In(SeH)Se [#9] by r2SCAN+rVV10 -> mean Bader charge (In) 1.10 e, mean Bader charge (H) -0.04 e, mean Bader charge (Se) -0.53 e
Hf3VPd12 [#123] by DFT-r2SCAN -> mean Bader charge (Hf) 1.84 e, mean Bader charge (V) 1.25 e, mean Bader charge (Pd) -0.56 e
Cs2La10Co2I17 [#12] by r2SCAN+rVV10 -> mean Bader charge (Cs) 0.87 e, mean Bader charge (La) 1.45 e, mean Bader charge (Co) -2.05 e, mean Bader charge (I) -0.72 e
Rh4CuAl3 [Pmmm] by DFT-r2SCAN -> mean Bader charge (Rh) -1.61 e, mean Bader charge (Cu) 0.18 e, mean Bader charge (Al) 2.08 e